Calculated properties

With r2SCAN meta-GGA, we obtain for In4 Ru1 Y5 (space group P4/mmm) an Y-4d N(EF) per eV per Y atom of 0.48, a Ru-4d N(EF) per eV per Ru atom of 0.56, an In-5s N(EF) per eV per In atom of 0.040 and an In-5p N(EF) per eV per In atom of 0.28.

Calculations on Au1 Ca4 Cu1 N2 (space group Amm2) with r2SCAN meta-GGA yield a Ca-3d N(EF) per eV per Ca atom of 0.049, a Cu-3d N(EF) per eV per Cu atom of 0.021, an Au-5d N(EF) per eV per Au atom of 0.011 and a N-2p N(EF) per eV per N atom of 0.065.

Calculations on Al1 Pd2 Zr1 (space group P63/mmc) with r2SCAN meta-GGA yield a Pd-4d N(EF) per eV per Pd atom of 0.16, a Zr-4d N(EF) per eV per Zr atom of 1.13 and an Al-3p N(EF) per eV per Al atom of 0.85.

Calculations on B1 Ba2 P1 Pd6 (space group R-3m) with r2SCAN meta-GGA yield a Ba-5d N(EF) per eV per Ba atom of 0.30, a Pd-4d N(EF) per eV per Pd atom of 0.26, a B-2p N(EF) per eV per B atom of 0.55 and a P-3p N(EF) per eV per P atom of 0.48.

With r2SCAN meta-GGA, we obtain for Al1 Mo4 (space group I4/m) a Mo-4d N(EF) per eV per Mo atom of 0.56 and an Al-3p N(EF) per eV per Al atom of 0.19.

With r2SCAN meta-GGA, we obtain for Ge1 La2 Pt8 (space group Amm2) a La-5d N(EF) per eV per La atom of 0.30, a La-4f N(EF) per eV per La atom of 0.046, a Pt-5d N(EF) per eV per Pt atom of 0.36, a Ge-4s N(EF) per eV per Ge atom of 0.044 and a Ge-4p N(EF) per eV per Ge atom of 0.29.

Calculations on Hf2TiInC (space group P4/mmm) with r2SCAN meta-GGA yield a Hf-5d N(EF) per eV per Hf atom of 0.70, a Ti-3d N(EF) per eV per Ti atom of 1.12, an In-5s N(EF) per eV per In atom of 0.008, an In-5p N(EF) per eV per In atom of 0.089 and a C-2p N(EF) per eV per C atom of 0.076.

Calculations on Al2 Ir1 Sr1 (space group Cmcm) with r2SCAN meta-GGA yield a Sr-4d N(EF) per eV per Sr atom of 0.34, an Ir-5d N(EF) per eV per Ir atom of 0.33 and an Al-3p N(EF) per eV per Al atom of 0.38.